crystal	space group	method	remark	formation energy [eV/atom]
CsHg2Cl5	#140	r2SCAN+rVV10	-	-1.19
HfTaB4	P6/mmm	r²SCAN	-	-0.89
Rb4Na6Cd2O7	#148	r²SCAN	-	-1.17
Fe7Ge4O16	#10	r2SCAN+U	-	-1.72
wurtz-stannite Li2CdGeS4	-	r²SCAN	-	-1.00
Tl2LaBr5	Cmcm	r2SCAN+rVV10	-	-1.60
NaCrS2	#164	GGA-PBEsol	-	-0.96
LiZnP	#186	r2SCAN+rVV10	-	-0.61
CaMg3Se4	#6	HSEsol	-	-1.52
Ti3Sb	#194	r²SCAN	-	-0.40
Ti2CSe	#194	r²SCAN	-	-1.22
HgIr2S4	#227	r²SCAN	-	-0.47
BaMg3S4	#6	r²SCAN	-	-1.68
Zr3CN	#160	PET-OMat-S (machine-learned potential)	-	-1.15
K2HgF4	I4/mmm	r2SCAN+rVV10	-	-2.38
HfZrTi2N2	#38	GGA-PBEsol	-	-1.40
Mn2Fe3CoB2	#38	r²SCAN	-	-0.25
ErRhBe	Pnma	GGA-PBE	-	-0.63
TaTi2C3	#164	GGA-PBEsol	-	-0.89
KNaFe2O4	#4	GGA-PBE	-	-1.52
Y3MgTl2	#164	PET-OMAD-S (machine-learned potential)	-	-0.40
Al5B2As7	#160	SCAN	doubtful: it includes the strain energy of another functional's geometry	-0.27
LiGa2	P63/mmc	r²SCAN	-	-0.27
LaFe2Si3	#63	r²SCAN	-	-0.46
Os2B	#194	r²SCAN	-	-0.12
Cd2SiO4	#121	r²SCAN	-	-2.03
RhCuAl2	#225	GGA-PBEsol	-	-0.63
Ba2SbI	#194	r2SCAN+rVV10	-	-1.66
CuCoO2 delafossite	-	GGA-PBEsol	-	-0.93
Na7LiO4	#215	GGA-PBEsol	-	-1.26
Mn2ScO5	#63	r²SCAN	-	-2.57
Nb2ZrCN2	#156	WC	doubtful: it includes the strain energy of another functional's geometry	-1.20